DFT results

1. LaNaSe4Sr2 [P2/m, #10], (001)-plane biaxial strain: -1%: r2SCAN static εr 12.6
2. SrSiAs2 [I-42d]: r2SCAN and r2SCAN+rVV10 static εr 16.6